Computed values

| Compound | Symmetry | Functional | Volume of the unit cell (72 atoms) [Å³] |
|---|---|---|---|
| CuAsTe | Pbcn | DFT-PBEsol | 1740 |